r²SCAN+rVV10 gives C2H6Cl5TaSe [Cmc2_1] a volume of the unit cell (Z = 4) of 1018 Å³.
PBEsol predicts that CsAcSeTe [R3m] has a conventional cell volume (hexagonal axes) of 488.3 Å³, a number of atoms in the cell of 12 and a volume per atom of 40.69 Å³.
HSE06 predicts that IrAl5 [Pmmm] has a unit-cell volume of 90.05 Å³, a number of formula units Z of 1 and a volume per atom of 15.01 Å³.
r²SCAN+rVV10 predicts that LiNbO3-type magnesium metastannate has a unit cell volume (hexagonal axes, 30 atoms) of 331.2 Å³ and a volume per atom of 11.04 Å³.